Compound; Symmetry; Theory; Remark; Hole mass (harmonic mean over directions) [m_e]
CdBiSbF8; Cm, #8; r²SCAN+D3(BJ); doubtful; 2.247